When TlAlBi2 (P4/mmm) is calculated with SCAN, the unit cell volume is 113.3 Å³ and the number of atoms in the cell is 4.
We ran r²SCAN on GeSi5C6 (P31m) and found that its unit cell volume is 127.0 Å³ and its number of atoms in the cell is 12.